DFT results

NiAs-type aluminum phosphide, under 4 GPa by DFT-LDA → lowest ω_opt(Γ) (< 0 if imaginary) 208.9 cm-1
MgCd2Zn2S5 (space group Imm2) by DFT (PBEsol) → lowest ω_opt(Γ) (< 0 if imaginary) 42.98 cm-1, average ε_∞ 5.752, orientationally averaged refractive index in the long-wavelength limit 2.398
YIn2GaN4 (space group P-42m), on the lattice of YScIn2N4 by DFT (PBEsol) → lowest ω_opt(Γ) (< 0 if imaginary) 118.5 cm-1
CsNaI2 (space group P4/nmm) by HSE06 hybrid DFT → lowest ω_opt(Γ) (< 0 if imaginary) 13.10 cm-1
In2Al3As3P2 (space group R3m) by r2SCAN meta-GGA → lowest ω_opt(Γ) (< 0 if imaginary) 43.38 cm-1, average ε_∞ 8.793, orientationally averaged refractive index in the long-wavelength limit 2.965
Ti3SiGe4 (space group Amm2), on the lattice of Sn3SiGe4 by r2SCAN meta-GGA → lowest ω_opt(Γ) (< 0 if imaginary) -94.97 cm-1
In3GaS4 (space group R3m) by HSE06+D3(BJ) → lowest ω_opt(Γ) (< 0 if imaginary) 25.15 cm-1
zinc gallium telluride (space group P-42m) by AM05 → lowest ω_opt(Γ) (< 0 if imaginary) 52.82 cm-1
Ta3NbS8 (space group R-3m), with the lattice vectors of Ta3NbSe8 by rVV10 → lowest ω_opt(Γ) (< 0 if imaginary) 65.46 cm-1
RhCu (space group I41/amd) by DFT (PBEsol) → lowest ω_opt(Γ) (< 0 if imaginary) 163.9 cm-1, phonon contribution to the basal-plane electrical resistivity at 300 K 18.54 μΩ·cm, phonon-induced electrical resistivity in the c direction at 300 K 32.20 μΩ·cm, λ_ep 0.306, electronic MFP λ_e (T = 300 K) 5.103 nm
NaLi2BiBr6 (space group R-3) by DFT (PBEsol) → lowest ω_opt(Γ) (< 0 if imaginary) 48.46 cm-1, average ε_∞ 3.819, orientationally averaged refractive index in the long-wavelength limit 1.954, optical anisotropy Δn (n_e − n_o) -0.227
HfZrV10 (space group C2/m), +1.6% biaxial strain parallel to (001), zero out-of-plane strain by DFT (PBEsol) → lowest ω_opt(Γ) (< 0 if imaginary) -102.4 cm-1
SrCuGe (space group P63/mmc), (11-20) plane strained biaxially by -0.8% by DFT (PBEsol) → lowest ω_opt(Γ) (< 0 if imaginary) 70.04 cm-1
CaZnSe2 (space group R-3m) by WC → lowest ω_opt(Γ) (< 0 if imaginary) 110.9 cm-1
MgZnSSe (space group R3m), +3% biaxial strain parallel to (10-10), zero out-of-plane strain by DFT (PBEsol) → lowest ω_opt(Γ) (< 0 if imaginary) 41.40 cm-1
HfPbGe2O8 (space group P2/m) by r2SCAN meta-GGA → lowest ω_opt(Γ) (< 0 if imaginary) 89.92 cm-1, average κ_L at 300 K 13.93 W/(m·K), lattice thermal conductivity (κ_xx + κ_yy + κ_zz)/3 at 300 K with one isotope per element 14.02 W/(m·K)